(010)-oriented AgGaS3Zn surface (Cm, monoclinic), terminated by AgGaS3Zn over AgGaS3Zn, from the bulk band edges | DFT-HSE06 | surface electron affinity 4.2 eV
ZrSSe (P2/m), sheet, 4 layers | HSE06+D3 | surface electron affinity 5.3 eV
MoS6SnW (Cm, monoclinic), two-dimensional (2D) nanosheet, layer number N = 1 | r2SCAN+D3(BJ) | surface electron affinity 5.5 eV
(110)-oriented Bi2MgSn surface (I-42d, tetragonal), 7.1 Å thick | DFT-r2SCAN | surface electron affinity 4.4 eV